Computed values

| crystal | space group | functional | remark | B/G ratio | longitudinal elastic wave velocity (vl) [km/s] | S-wave velocity VS [km/s] | average sound speed v_avg [km/s] | Debye temperature θD [K] | minimal lattice thermal conductivity (k_min) [W/(m·K)] |
|---|---|---|---|---|---|---|---|---|---|
| GaZn5Sr6 | Cmmm, #65 | r2SCAN meta-GGA | metallic, and in good metals electrons carry most of the heat | 1.43 | 3.58 | 2.15 | 2.38 | 230 | 0.46 |
| TiK2F5 | Pnma, #62 | r2SCAN+U | - | 2.02 | 4.67 | 2.55 | 2.85 | 342 | 0.89 |
| beta-lithium aluminide | Fd-3m, #227 | r2SCAN meta-GGA | metallic, and in good metals electrons carry most of the heat | 1.23 | 7.72 | 4.82 | 5.31 | 628 | 1.5 |
| SrHf4As6O24 | R-3, #148 | r2SCAN meta-GGA | - | 1.30 | 4.58 | 2.82 | 3.11 | 370 | 0.90 |
| La6AsO12 | R-3, #148 | r2SCAN meta-GGA | metallic, and in good metals electrons carry most of the heat | 2.67 | 5.49 | 2.74 | 3.08 | 365 | 0.97 |
| Ti6AlP2 | P-62m | r2SCAN meta-GGA | metallic, and in good metals electrons carry most of the heat | 1.79 | 7.50 | 4.25 | 4.72 | 564 | 1.4 |
| LiCoF4 | P21/c | r2SCAN+U | - | 1.98 | 5.60 | 3.08 | 3.43 | 464 | 1.4 |
| Ag4AuZn5 | P4/mmm | r2SCAN meta-GGA | metallic, and in good metals electrons carry most of the heat | 4.97 | 3.75 | 1.49 | 1.69 | 202 | 0.60 |
| Li2CrO4·2H2O | P2_12_12_1, #19 | r2SCAN meta-GGA | - | 2.12 | 5.33 | 2.87 | 3.21 | 449 | 1.4 |
| Pt2PdRh | P4/mmm, #123 | r2SCAN meta-GGA | metallic, and in good metals electrons carry most of the heat | 2.62 | 4.58 | 2.31 | 2.59 | 313 | 0.85 |
| MnSeO4·5H2O | P-1 | r2SCAN+U+rVV10 | - | 2.35 | 4.72 | 2.46 | 2.75 | 392 | 1.2 |
| Ni3CoY4 | Pmm2, #25 | r2SCAN meta-GGA | metallic, and in good metals electrons carry most of the heat | 3.14 | 4.16 | 1.97 | 2.21 | 241 | 0.60 |